Calculated properties

Crystal; Space group; Method; Result
Zr(H2PO4)(PO4)·2H2O; P21; r2SCAN meta-GGA; "refractive index with the optical electric field at polar angle 1° from the z-axis and azimuthal angle 0° from the x-axis 1.556; index of refraction for b-polarized light 1.572; refractive index with the optical electric field at polar angle 89° from the z-axis and azimuthal angle 180° from the x-axis 1.617"
Al2SiS; I-42d; r2SCAN meta-GGA; "ordinary refractive index 2.917; refractive index for light polarized along the c axis 3.012"